DFT results

1. Ti(HAsO4)2·H2O [P21/c]: r²SCAN+rVV10 E above hull 0.0 meV/atom, E_coh 4.50 eV atom⁻¹, density ρ 3.43 g cm⁻³ [experimental value: density = 3.34 g/cm³ (α)]